{"formula": "HgAl2S2", "sg": "P-6m2", "xc": "r2SCAN+rVV10", "volume of the unit cell [Å³]": 118.9, "number of atoms in the cell": 5}
{"formula": "CuMnSr₂P₂F", "sg": "Pmmn, No. 59", "xc": "DFT (r2SCAN)", "unit cell volume (Z = 2) [Å³]": 274.8, "volume per atom [Å³]": 19.63}
{"formula": "C24H18CuN8O2", "sg": "P-1", "xc": "r2SCAN+rVV10", "unit cell volume (53 atoms) [Å³]": 499.8, "volume per atom [Å³]": 9.430}
{"formula": "WTaKO₆", "sg": "Cm, No. 8", "xc": "DFT (r2SCAN)", "conventional cell volume (Z = 2) [Å³]": 242.5}
{"formula": "Cu2Hg2N", "sg": "P4/mmm", "xc": "DFT (LDA)", "remark": "doubtful: it relaxed to a cell whose proportions differ from the given one's by over 8%", "volume of the unit cell (Z = 1) [Å³]": 77.33, "volume per atom [Å³]": 15.47}
{"formula": "Y₄P₃S", "sg": "Pm3̄m, No. 221", "xc": "DFT (LDA)", "unit cell volume (Z = 1) [Å³]": 168.1}
{"formula": "NiPd₂Ge₄", "sg": "R3̄m, No. 166", "xc": "PET-OMat-S (machine-learned potential)", "conventional cell volume (hexagonal axes, 21 atoms) [Å³]": 356.4}
{"formula": "CdCuLaAs₂", "sg": "P3m1, No. 156", "xc": "DFT (r2SCAN)", "volume of the conventional unit cell (Z = 1) [Å³]": 116.4, "volume per atom [Å³]": 23.28}
{"formula": "BaCs₂I₄", "sg": "R3̄, No. 148", "xc": "DFT (r2SCAN)", "unit-cell volume (hexagonal axes, 63 atoms) [Å³]": 3398}
{"formula": "GaInO₃", "sg": "R3̄, No. 148", "xc": "DFT (PBE)", "cell volume (hexagonal axes) [Å³]": 347.6, "number of atoms in the cell": 30}
{"formula": "NaCuSO₄F", "sg": "C2/c, No. 15", "xc": "r2SCAN+U", "cell volume V (32 atoms) [Å³]": 370.9}
{"formula": "Fe₁₂BaO₁₉", "sg": "P6₃mc, No. 186", "xc": "hybrid DFT (HSE06)", "conventional cell volume (Z = 2) [Å³]": 698.2}
{"formula": "CdBi4", "sg": "P21/c", "xc": "r2SCAN+rVV10", "volume of the unit cell [Å³]": 353.3, "number of formula units Z": 2}
{"formula": "fcc Cs", "xc": "DFT (r2SCAN)", "remark": "doubtful", "unit cell volume (4 atoms) [Å³]": 491.1}
{"formula": "Na3Ca2UTe6", "sg": "C2/m", "xc": "r2SCAN+rVV10", "cell volume [Å³]": 760.1, "number of formula units Z": 2}
{"formula": "AlGa₇As₂Sb₆", "sg": "Pm, No. 6", "xc": "PET-MAD-S 1.6 (machine-learned potential)", "unit cell volume [Å³]": 438.2, "number of atoms in the cell": 16, "volume per atom [Å³]": 27.39}
{"formula": "L12 AuNi₃", "xc": "DFT (PBEsol)", "unit cell volume [Å³]": 48.20, "number of formula units Z": 1}
{"formula": "InBr", "sg": "Cmcm, No. 63", "xc": "MACE-MPA-0 (machine-learned potential)", "unit cell volume (Z = 4) [Å³]": 278.7}
{"formula": "KCsIBr", "sg": "R3m, No. 160", "xc": "r2SCAN+rVV10", "cell volume (hexagonal axes, 12 atoms) [Å³]": 537.2, "volume per atom [Å³]": 44.77}
{"formula": "B2 AlRh", "sg": "Pm3̄m, No. 221", "xc": "DFT (PBE)", "unit cell volume [Å³]": 27.04, "number of atoms in the cell": 2}
{"formula": "LaB₄", "sg": "P4/mbm, No. 127", "xc": "LAK", "unit cell volume [Å³]": 227.6, "number of atoms in the cell": 20}
{"formula": "YFAt2", "sg": "Cm", "xc": "HSE06+D3(BJ)", "cell volume (8 atoms) [Å³]": 225.0}
{"formula": "LiInSnSe4", "sg": "I-4", "xc": "r2SCAN+rVV10", "volume of the conventional unit cell (14 atoms) [Å³]": 390.2, "volume per atom [Å³]": 27.87}
{"formula": "BaEu2ZnO5", "sg": "Pnma", "xc": "DFT (PBEsol)", "conventional cell volume [Å³]": 509.0, "number of atoms in the cell": 36}